DFT results

DFT (r2SCAN) run on BiGaWO6 (space group P-31c) finished: V/N = 12.7 Å³ per atom